Computed values

formula & symmetry & case & theory & remark & result \\
\hline
Be1 La3 S7 V1(11-20) slab & P6$_3$ & La termination above LaS$_2$ & r2SCAN & - & site-projected magnetic moment of the outermost V atoms 1.69 μB \\
Ga9 Lu3 Os2(001) slab & Immm & - & r2SCAN & - & γ$_{surf}$ 1.32 J/m2 \\
Pd5 Rh1 Te4 & P1 & - & r2SCAN & - & magnetization M 0.00 Bohr magnetons per atom \\
Cu1 Rh1 Sc2 & Fm-3m & - & r2SCAN & - & perceptual lightness L* 70; redness (a*) 0.00; color parameter b* 13; chroma C* 13 \\
Fe2CoPt & P4/mmm & (104) surface & r2SCAN & - & γ$_{surf}$ 2.11 J/m2 \\
Be1 Cd1 P4 Si2 & I-4 & In substitutional on Cd & r²SCAN with HSE06 band edges & - & (0/+1) defect level above the top of the valence band 2.02 eV; (0/+1) defect level below the bottom of the conduction band 0.04 eV \\
Ca2Co2GeC & Immm & - & r2SCAN & - & magnetization M 0.00 Bohr magnetons per atom \\
thorium oxide telluride (ThOTe) & P4/nmm & T = 300 K & r²SCAN+rVV10 & - & lattice thermal conductivity 5.3 W/(m·K); isotopically pure lattice thermal conductivity 5.5 W/(m·K); lattice thermal conductivity at a grain size of 100 nm 4.0 W/(m·K); thermal diffusivity of the lattice 3.1 mm²/s; isochoric heat capacity per unit volume 1.74 MJ/(m³ K); anharmonic linewidth/frequency (heat-capacity-weighted, %) 1.7 \\
Ba1 Ca4 Se5 & C2/m & - & r²SCAN+rVV10 and r²SCAN & - & hole–LO-phonon Fröhlich coupling α$_h$ 1.94; hole polaron binding energy 58 meV; polaronic hole mass 1.0 m0; average longitudinal optical (LO) phonon energy 29 meV \\
Au3 Bi4 La3 & I-43d & O substitutional on Bi & r²SCAN+rVV10 with HSE06 band edges & - & zero-phonon line (ZPL) for electron capture at q = 0 0.50 eV; Franck–Condon shift for electron capture at charge 0 0.08 eV; free-to-bound emission peak (radiative electron capture, initial q = 0) 0.43 eV; emission FWHM at room temperature for electron capture in charge state 0 0.15 eV \\
InAlBAs3 & Pmn21 & - & r2SCAN & - & V/N 21.1 Å3/atom \\
ScTiIr & P-62m & - & PBEsol & - & lowest optical phonon frequency at Γ (imaginary shown as negative) 68.97 cm^-1 \\
Hf1 Pd2 Zn3 & P4mm & - & r2SCAN & - & Im ε$_{inter}$ at ħω = 3 eV 9.5; Im ε$_{inter}$ at ħω = 5 eV 8.7 \\
Cd1 Rb1 S3 Sc1 & P2$_1$/m & - & r²SCAN+rVV10 & - & occupied S 3p band center relative to the valence band maximum -1.75 eV \\
LaAgGa2Al & I-4m2 & (100) surface, 8.5 Å film & HSE06 & - & calculated bandgap energy 0.00 eV \\
Nb1 Pt2 Ta1 & Cmmm & - & r2SCAN & - & bare plasma frequency ω$_{pl}$ 6.33 eV; root-mean-square Fermi velocity 6.85 ×10⁵ m/s; product of resistivity and mean free path 9.00 ×10⁻¹⁶ Ω m²; lowest free-carrier plasma energy 6.18 eV; largest principal plasma frequency 6.57 eV; ρλ along the most favorable axis 8.36 ×10⁻¹⁶ Ω m² \\
Co1 F5 Sr1 & C2/c & - & r²SCAN+U and HSE06 & - & static ε$_r$ 6.8 \\
Cr1 Mn2 O4 & C2/c & T = 600 K & r²SCAN+U & - & 50% quantile of the κ$_L$-weighted phonon frequency distribution for a 100 nm grain size 93 cm^-1; 90% quantile of the κ$_L$-weighted phonon frequency distribution for a 100 nm grain size 255 cm^-1 \\
NaHoWO4(SeO4) & I-4 & - & r2SCAN & - & ΔE(VB1–VB2) 0.00 eV \\
CuAu-I ordered InGaAs$_2$ & P-4m2 & - & r²SCAN+rVV10 & - & ab-plane hole mass 0.30 m0; effective mass of holes in the c direction 0.40 m0 \\
NaTl3Pa2S6 & C2/m & - & r²SCAN+rVV10 & - & calculated bandgap energy 0.00 eV \\
TaCo2In & Fm-3m & - & PBEsol & - & elastic Debye temperature θ$_D$ 377.3 K \\
C$_{17}$H$_{16}$N$_2$S & P-1 & - & r²SCAN+rVV10 & - & elastic tensor component C$_{11}$ 18.8 GPa; elastic tensor component C$_{12}$ 12.3 GPa; elastic tensor component C$_{13}$ 10.5 GPa; elastic tensor component C$_{22}$ 21.6 GPa; elastic tensor component C$_{23}$ 11.2 GPa; elastic tensor component C$_{33}$ 18.7 GPa \\
Ga3 Rh4 Ti1 & P4/mmm & - & r2SCAN & - & V/N 13.8 Å3/atom \\
Cd1 Se2 Te2 Zn3 & Pm & (010) plane strained biaxially by -2.4% & HSE06 & - & V/N 26.7 Å3/atom \\
Ge1 Ni5 & Cmme & - & r2SCAN & - & shear modulus μ 81 GPa; Young's modulus E 216 GPa \\
Ga3Al2P3Sb2 & R3m & - & r²SCAN+rVV10 & - & formation energy from the elements -0.36 eV atom⁻¹ \\
Cu6 Sn6 Sr1 & Immm & - & r2SCAN & - & average QTAIM atomic volume of Sr 17.6 Å^3; average QTAIM atomic volume of Cu 14.8 Å^3; average QTAIM atomic volume of Sn 23.2 Å^3 \\
Hg1 O3 Zn2(010) slab & Fdd2 & 5.1 Å slab & BEEF-vdW & - & conduction band minimum below the vacuum level 4.26 eV \\
In2 S5 Zn2 & R3m & holes & r²SCAN with spin–orbit coupling & The undoped crystal's own electrons and holes change the coefficient by 10 μV/K or more up to 10¹⁹ per cm³ at 600 K and up to 10¹⁹ at 900 K, and the second set's often at heavier doping and lower temperature too. Those values, of which some even have their sign reversed, hang on the gap, and on giving electrons and holes the same relaxation time. r2SCAN usually makes a gap too narrow. HSE06 gives these bands a gap of 0.85 eV & peak τ-scaled power factor σS²/τ at room temperature 7.4 ×10¹⁰ W/(m K² s); peak τ-scaled power factor σS²/τ at 600 K 15 ×10¹⁰ W/(m K² s); peak τ-scaled power factor σS²/τ at 900 K 20 ×10¹⁰ W/(m K² s) \\
Ba2 Bi1 In1 Pd6 & C2/m & - & r2SCAN & - & bare plasma frequency ω$_{pl}$ 2.52 eV; root-mean-square Fermi velocity 3.48 ×10⁵ m/s; product of resistivity and mean free path 29.9 ×10⁻¹⁶ Ω m²; lowest free-carrier plasma energy 1.90 eV; largest principal plasma frequency 2.83 eV; ρλ along the most favorable axis 23.7 ×10⁻¹⁶ Ω m² \\
Nb1 Te3 Ti1 & Cm & - & r²SCAN+D4 & - & V/N 25.8 Å3/atom \\